First-principles data

With r2SCAN meta-GGA, we obtain for B2Cu2O6Sr (space group I4/mcm, no. 140) a copper 3d occupation number per atom of 9.2, a DOS-weighted average of E − E_VBM over occupied Cu 3d states of -2.26 eV, a boron 2p occupation number per atom of 1.0, a DOS-weighted average of E − E_VBM over occupied B 2p states of -5.39 eV, an oxygen 2p occupation number per atom of 5.0 and a DOS-weighted average of E − E_VBM over occupied O 2p states of -3.95 eV.
With r2SCAN+rVV10, we obtain for S4SnSr2 (space group Ama2, no. 40) a tin 5s occupation number per atom of 1.2, a DOS-weighted average of E − E_VBM over occupied Sn 5s states of -7.79 eV, a tin 5p occupation number per atom of 2.1, a sulfur 3p occupation number per atom of 5.0 and a DOS-weighted average of E − E_VBM over occupied S 3p states of -1.40 eV.